crystal; symmetry; functional; result
CsCl-type TmZn; -; optB86b-vdW; volume of the conventional unit cell (2 atoms) 42.26 Å³
tetragonal Ta2Ir3Al3; P-4m2; PBEsol; "unit cell volume 119.8 Å³; number of atoms in the cell 8"
NaLaHf2O6; I-42m; SevenNet-0 (machine-learned potential); cell volume (20 atoms) 269.6 Å³
SrLu2O4; Cmcm; r2SCAN; unit-cell volume (Z = 4) 397.0 Å³
monoclinic FeTa2Se4; C2/m; r2SCAN; "volume of the unit cell (Z = 2) 274.8 Å³; volume per atom 19.63 Å³"
TaB2; Pmmn; r2SCAN; unit cell volume (6 atoms) 62.76 Å³
tetragonal Ti3W2Zn; P4/mmm; PBEsol; unit cell volume (6 atoms) 92.74 Å³
monoclinic Cd3ZnSe4; Cm; PBEsol; "volume of the unit cell 427.0 Å³; number of formula units Z 2"
Mg2CdO3; P42/mmc; HSE06; volume of the conventional unit cell (12 atoms) 196.6 Å³
Cs2HfI6; Fm-3m; r2SCAN; "unit cell volume 1647 Å³; number of atoms in the cell 36; volume per atom 45.74 Å³"
monoclinic IrAu5; C2/m; r2SCAN; "volume of the conventional unit cell 203.4 Å³; number of atoms in the cell 12; volume per atom 16.95 Å³"
monoclinic Ta3NbCo2Si4; C2; r2SCAN; "cell volume 277.4 Å³; number of atoms in the cell 20"